Zr2Pd3Hg (P4mm) | r2SCAN meta-GGA | total spin moment 0.00 μB per formula unit
Ge2 Rh2 Th1 (#139) | r2SCAN meta-GGA | net magnetic moment 0.00 μB per formula unit
Cr2 Mn1 Ni1 O6 (#146) | PBE+U | total magnetic moment per formula unit 11.0 μB
Ba3 O12 Pu4 (#204) | r2SCAN meta-GGA | net magnetic moment per f.u. 0.00 Bohr magnetons
ZrVI6 (P-31m) | r2SCAN meta-GGA (remark: not the ground state) | net moment per formula unit 3.00 μB
half-Heusler HfRhAs | r2SCAN meta-GGA | total spin moment 0.00 μB per formula unit
Sb4 Se5 Te1 (#8) | r2SCAN+rVV10 | total magnetic moment 0.00 μB per formula unit
Gd1 O4 Zr1 (#55) | r2SCAN meta-GGA | magnetic moment 0.00 μB/formula unit
Ga1 Li1 O4 Ti1 (#91) | r2SCAN meta-GGA | magnetic moment 0.00 μB/formula unit
platinum dioxide (PtO₂) (#166) | r2SCAN meta-GGA | magnetic moment 0.00 μB per formula unit
ilmenite-type manganese metastannate (#148) | SCAN | net magnetic moment 0.00 μB per formula unit
Al2 Cu1 In1 O5 (#156) | HSE06 hybrid DFT (remark: doubtful: the k-mesh, or the interpolation on it, may be too coarse) | net moment 0.05 μB/formula unit
Ge1 Sb1 Te3 (#160) | vdW-DF-cx | total spin moment per formula unit 0.00 μB
SrScO (P4/nmm) | r2SCAN meta-GGA | net moment 0.00 μB/formula unit
sodium orthoborate (Na₃BO₃) (#176) | GGA-PBE | total magnetic moment per formula unit 0.00 μB
Ba1 F6 Pb2 (#164) | r2SCAN+rVV10 | magnetic moment 0.00 μB/formula unit
orthorhombic barium indate | r2SCAN meta-GGA | net moment 0.00 μB/formula unit
LuScAl2 (Fm-3m) | r2SCAN meta-GGA | total spin moment 0.00 μB per formula unit
V6PdAl (Pm-3) | r2SCAN meta-GGA | magnetic moment 0.00 μB per formula unit
Cu4 S3 Tl1 (#123) | HSE06 hybrid DFT | magnetic moment per formula unit 0.00 μB
MnSe (P63/mmc) | GGA-PBEsol (remark: not the ground state) | net moment 3.97 μB/formula unit
B2 C3 Th2 (#58) | r2SCAN meta-GGA | total magnetic moment 0.00 μB per formula unit
Ga2 Mn1 Ti1 (#65) | DFT-LDA (remark: another spin order may be lower) | total spin moment 2.01 μB/formula unit
TaGe9 (P-31m) | r2SCAN meta-GGA | magnetic moment 0.00 μB/formula unit
Pt3 Ti1 (#139) | r2SCAN meta-GGA | net magnetic moment 0.00 μB/formula unit
Pd3 S1 V1 (#9) | r2SCAN meta-GGA | net magnetic moment 0.00 μB/formula unit
L10 PdMn | DFT-LDA (remark: not the ground state) | total magnetic moment 4.41 μB per formula unit
trigonal iron thiogallate | r2SCAN meta-GGA (remark: other calculations of this phase find no net moment) | total magnetic moment 4.00 μB/formula unit
Cl2 O3 Te1 Zn2 (#11) | r2SCAN+rVV10 | total magnetic moment 0.00 μB/formula unit
Br5 Cl3 Pb4 (#6) | r2SCAN+rVV10 | net magnetic moment 0.00 μB per formula unit
C4 Nb3 Ti1 (#166) | r2SCAN meta-GGA | magnetic moment 0.00 μB per formula unit
Cu3 Rb1 Se2 (#164) | r2SCAN meta-GGA | magnetic moment 0.00 μB per formula unit